At the DFT (r2SCAN) level, ScZrCoRu (P4mm, No. 99) shows an elastic constant (C11) of 284 GPa, an elastic constant (C12) of 71.9 GPa, an elastic constant (C13) of 81.7 GPa, an elastic constant (C33) of 231 GPa, an elastic constant (C44) of 63.9 GPa and an elastic constant (C66) of 64.8 GPa. At the DFT (r2SCAN) level, Ti4InAlC2 (P-6m2, No. 187) shows a quadrupole coupling size (Al) of 16.5 MHz, a highest NQR line (Al) of 4.95 MHz, a field gradient Vzz (C) of 0.27 ×10²¹ V/m² and a field gradient's asymmetry (C) of 0.00. According to TM, TiNH (F-43m) has a volume of 8.5 Å³/atom. At the PET-OMAD-S (machine-learned potential) level, PtCuPTe2 (Cmc21) (remark: without LO-TO splitting) shows a highest zone-center phonon of 337 cm-1. At the DFT (r2SCAN) level, RuO2F (Pnna, No. 52) (T = 600 K) shows a median speed (heat carriers along the worst direction) of 1.6 km/s and a median lifetime (heat carriers along the worst direction) of 8.0 ps. According to DFT (r2SCAN), Fe2CuSn2 (Pmma, No. 51) has a magnetic moment of 0.00 μB/atom. According to SCAN+rVV10, Ti4Mo (R-3m, No. 166) has a volume of 16.5 Å³/atom. According to DFT (PBEsol), V4Pd4AgAu3 (C2) (-0.5% biaxial strain in the (001) plane) (remark: doubtful) has a magnetic moment of 0.01 μB/atom. According to DFT (r2SCAN), barium titanium trisulfide (Cmc2_1, No. 36) has a mean Bader basin volume (Ba) of 26.7 Å³, a mean Bader basin volume (Ti) of 8.7 Å³ and a mean Bader basin volume (S) of 27.2 Å³. According to r2SCAN+rVV10, the LaOS(110)/InN(10-10) interface has a work of separation of 1.51 J/m², a shortest distance across of 2.20 Å and an interface dipole of -1.54 eV. At the r2SCAN+rVV10 level, Rb3Bi3USe8 (R-3m, No. 166) shows a hole mass (in the ab plane) of 10 m_e. According to r2SCAN+rVV10, the IrGe4(0001)/CsS(010) interface has a shortest distance across of 2.31 Å. According to SevenNet-0 (machine-learned potential), Lu4CGa2 (I4/mmm, No. 139) has a formation energy of -0.49 eV/atom. At the r2SCAN+rVV10 level, CaLaBi (I4/mmm, No. 139) shows a colour CIELAB (L*) of 67, a colour CIELAB (a*) of 2, a colour CIELAB (b*) of -4 and a colour CIELAB (C*) of 5. At the DFT (r2SCAN) level, ZrNiRuGa (F-43m, No. 216) shows a mean Bader basin volume (Zr) of 12.5 Å³, a mean Bader basin volume (Ni) of 13.9 Å³, a mean Bader basin volume (Ru) of 19.1 Å³ and a mean Bader basin volume (Ga) of 13.7 Å³. According to HSE03, NbMo3 (Immm, No. 71) has a volume of 16.0 Å³/atom.